| Formula | Space group | System | Functional | Remark | Result |
|---|---|---|---|---|---|
| tetragonal (NH4)2OsBr6 | I4/mmm | - | r²SCAN+rVV10 | - | in-plane (ab) electron effective mass 6.3 m_e; conduction-band effective mass along c 3.2 m_e |
| triclinic ZnCo3Fe8O16 | P1 | - | r²SCAN+U | - | highest magnetic moment on any atom 3.96 μ_B; magnetisation μ0M 0.74 T; energy by which FM order is favored over the best competing order -174 meV per magnetic atom |
| monoclinic Gd2Si2O7 (gadolinium pyrosilicate) | C2/m | at 600 K | DFT (r2SCAN) | - | a-axis phonon thermal conductivity κph 4.1 W/m-K; lattice thermal conductivity along the b axis 2.1 W/m-K; lattice thermal conductivity along [001] 2.9 W/m-K |
| 4H-silicon carbide | - | Cd_C, site 2b at 1/3 2/3 0.44 | DD-RSH-CAM | further charges may be stable | (4+/3+) charge transition level above the VBM 0.66 eV; (4+/3+) charge transition level below the CBM 2.70 eV; (3+/2+) charge transition level above the VBM 1.18 eV; (3+/2+) charge transition level below the CBM 2.18 eV; (2+/+) charge transition level above the VBM 1.62 eV; (2+/+) charge transition level below the CBM 1.74 eV |
| orthorhombic Y2As | Pnma | - | r²SCAN+rVV10 | - | Re εr at 633 nm wavelength 3.2; dielectric loss factor ε″ at 633 nm wavelength 11 |
| orthorhombic HfO2 (hafnium dioxide) | Pca2_1 | C_O, site 4a at 0.23 0.96 0.75 | hybrid DFT (HSE06) | - | zero-phonon transition energy for electron capture by the q = -1 defect 3.05 eV; structural relaxation energy after a defect of charge -1 captures an electron 1.09 eV; ⟨ħω⟩ (e⁻ capture, initial q = -1) 55 meV; lower-bound Huang-Rhys factor for capture of an electron by the defect with charge -1 19.6; classical barrier height Eb for radiationless electron capture at defect charge -1 0.88 eV; PL peak position for radiative electron capture by the -1 charge state 1.96 eV |
| trigonal Sr2SeAt2 | P-3m1 | - | hybrid DFT (HSE06) | - | calculated energy band gap 3.4 eV |
| cubic ordered AlSb0.125As0.875 | F-43m | - | DFT (r2SCAN) | - | hole Fröhlich coupling constant 0.26; Fröhlich α for electrons 0.19 |
| cubic Mn8O | Fm-3m | - | DFT (LDA) | doubtful: the cell isn't fully relaxed | calculated energy band gap 0.0 eV |
| Pd2Zn5 | P4/mbm | - | DFT (r2SCAN) | - | plasma frequency 7.14 eV; rms electron group velocity at EF 9.14 ×10⁵ m/s; bulk resistivity × electron mean free path 9.73 ×10⁻¹⁶ Ω m²; ωp,min 5.74 eV; ωp,max 7.74 eV; ρ0λ along the best axis 8.48 ×10⁻¹⁶ Ω m² |
| trigonal CsNi3Ag5 | P3 | - | DFT (r2SCAN) | the magnetic order is undecided | highest magnetic moment on any atom 0.90 μ_B; magnetisation μ0M 0.12 T; magnitude of the spin polarization at the Fermi level 40 %; energy by which FM order is favored over the best competing order 0.0 meV per magnetic atom |
| monoclinic BaPd2Se4 | P2_1/m | - | r²SCAN+SOC | The undoped crystal's own electrons and holes change the coefficient by 10 μV/K or more up to 10¹⁸ per cm³ at 600 K and up to 10¹⁹ at 900 K, and the second set's often at heavier doping and lower temperature too. Those values, of which some even have their sign reversed, hang on the gap, and on giving electrons and holes the same relaxation time. r2SCAN usually makes a gap too narrow. HSE06 gives these bands a gap of 1.09 eV | relaxation-time-normalized electrical conductivity of the undoped crystal at 600 K 0.011 ×10¹⁸ per Ω m s; relaxation-time-normalized electrical conductivity of the undoped crystal at 900 K 0.17 ×10¹⁸ per Ω m s |